orthorhombic Mg₂ZrIn₅ (space group C222) by r2SCAN => unit-cell volume 373.8 Å³, number of atoms in the cell 16
tetragonal ThMnSiH (space group P4/nmm) by r2SCAN => unit-cell volume 127.0 Å³, number of formula units Z 2
monoclinic Sn₂W₂S₃Se₅ (space group Pm) by optPBE-vdW => unit-cell volume 288.6 Å³, number of formula units Z 1, volume per atom 24.05 Å³
monoclinic PtP₂S₇ (space group C2) by rev-vdW-DF2 => unit-cell volume (20 atoms) 496.4 Å³, volume per atom 24.82 Å³
cubic Ca₈N₅ (space group F4̄3m) by r²SCAN+rVV10 => unit-cell volume 1050 Å³, number of formula units Z 4
orthorhombic V₅O₁₂ (space group Pmmn) by r2SCAN => unit-cell volume (Z = 2) 423.3 Å³, volume per atom 12.45 Å³
rhombohedral CrVO₃ (space group R3̄) by r²SCAN+U => unit-cell volume (hexagonal axes, 30 atoms) 297.9 Å³, volume per atom 9.930 Å³
YRh2Ga2C (space group Fmmm) by OFR2 => unit-cell volume (Z = 4) 395.9 Å³